First-principles data

Q: What does the study of a defect (r²SCAN+rVV10, against HSE06's band edges) give for $\mathrm{Mg_{i}}$ in anti-K2NiF4-type Bi$_2$Ca$_4$O?
A: The defect formation energy at mid-gap under the most favorable growth conditions is 1.33 eV and the interstitial formation energy at mid-gap (elemental reference) is 1.33 eV.

Task: estimate the the study of a defect (r²SCAN, against HSE06's band edges) result for $\mathrm{Li_{i}}$ in orthorhombic MgCa$_3$O$_4$ [No. 65].
Answer: defect formation energy at mid-gap under the most favorable growth conditions 0.07 eV and interstitial formation energy at mid-gap (elemental reference) 0.03 eV

Q: What does the study of a defect (r²SCAN+rVV10, against HSE06's band edges) give for $\mathrm{Nb_{W}}$ in 2H-tungsten diselenide?
A: The defect formation energy at mid-gap under the most favorable growth conditions is -0.35 eV.

Task: estimate the the study of a defect (r²SCAN, against HSE06's band edges) result for $\mathrm{H_{i}}$ in monoclinic GaScZnO$_4$ [No. 10].
Answer: defect formation energy at mid-gap under the most favorable growth conditions 0.69 eV

Q: What does the study of a defect (r²SCAN, against HSE06's band edges) give for $\mathrm{Be_{Si}}$ in tetragonal Be$_{15}$SiB$_2$C$_6$ [No. 115]?
A: The defect formation energy at mid-gap under the most favorable growth conditions is -0.90 eV.

Q: What does the study of a defect (r²SCAN+rVV10, against HSE06's band edges) give for $\mathrm{As_{Se}}$ in monoclinic SiSe$_2$ (silicon diselenide) [No. 14]?
A: The defect formation energy at mid-gap under the most favorable growth conditions is 1.07 eV.

Q: What does the study of a defect (r²SCAN, against HSE06's band edges) give for $\mathrm{H_{i}}$ in tetragonal CuRbO [No. 139]?
A: The defect formation energy at mid-gap under the most favorable growth conditions is 1.71 eV and the formation energy of interstitial H⁺ with the Fermi level at the valence band maximum is 0.01 eV.

Task: estimate the the study of a defect (r²SCAN, against HSE06's band edges) result for $\mathrm{Li_{i}}$ in monoclinic GaCuOS [No. 14].
Answer: defect formation energy at mid-gap under the most favorable growth conditions 1.65 eV and interstitial formation energy at mid-gap (elemental reference) -1.14 eV

Q: What does the study of a defect (r²SCAN, against HSE06's band edges) give for interstitial H in Zr3SiO8 [I-42m]?
A: The defect formation energy at mid-gap under the most favorable growth conditions is 1.16 eV.

Q: What does the study of a defect (r²SCAN, against HSE06's band edges) give for $\mathrm{Fe_{Al}}$ in mullite-type Al$_4$Bi$_2$O$_9$?
A: The defect formation energy at mid-gap under the most favorable growth conditions is 0.44 eV.

Q: What does the study of a defect (r²SCAN, against HSE06's band edges) give for $\mathrm{K_{i}}$ in black zinc diphosphide?
A: The defect formation energy at mid-gap under the most favorable growth conditions is 2.00 eV and the interstitial formation energy at mid-gap (elemental reference) is 0.94 eV.

Task: estimate the the study of a defect (r²SCAN+rVV10, against HSE06's band edges) result for interstitial H in In8As7P [F-43m].
Answer: defect formation energy at mid-gap under the most favorable growth conditions 1.28 eV

Task: estimate the the study of a defect (r²SCAN, against HSE06's band edges) result for $\mathrm{Co_{i}}$ in tetragonal strontium hafnate.
Answer: defect formation energy at mid-gap under the most favorable growth conditions 3.02 eV and formation energy of interstitial Co at mid-gap, referenced to elemental Co 3.02 eV

Q: What does the study of a defect (r²SCAN, against HSE06's band edges) give for $\mathrm{H_{i}}$ in hexagonal WPN [No. 186]?
A: The defect formation energy at mid-gap under the most favorable growth conditions is 2.25 eV.

Q: What does the study of a defect (r²SCAN, against HSE06's band edges) give for $\mathrm{Co_{i}}$ in α-Al$_4$SiC$_4$?
A: The defect formation energy at mid-gap under the most favorable growth conditions is 3.47 eV and the interstitial formation energy at mid-gap (elemental reference) is 2.78 eV.

Q: What does the study of a defect (r²SCAN+rVV10, against HSE06's band edges, with one trapped carrier's self-interaction removed) give for $\mathrm{N_{Se}}$ in triclinic Al$_2$InBeAsSe$_4$ [No. 1]?
A: The defect formation energy at mid-gap under the most favorable growth conditions is 1.83 eV.

Task: estimate the the study of a defect (r²SCAN, against HSE06's band edges) result for Ni on Ga's site in GaTaO4 [Pnc2].
Answer: defect formation energy at mid-gap under the most favorable growth conditions 0.30 eV

Task: estimate the the study of a defect (r²SCAN+rVV10, against HSE06's band edges) result for $\mathrm{Zn_{i}}$ in monoclinic PbS$_3$ [No. 11].
Answer: defect formation energy at mid-gap under the most favorable growth conditions 1.32 eV and interstitial formation energy at mid-gap (elemental reference) -0.63 eV

Task: estimate the the study of a defect (r²SCAN, against HSE06's band edges) result for $\mathrm{H_{i}}$ in monoclinic Sc$_3$BiS$_6$ [No. 11].
Answer: defect formation energy at mid-gap under the most favorable growth conditions 1.15 eV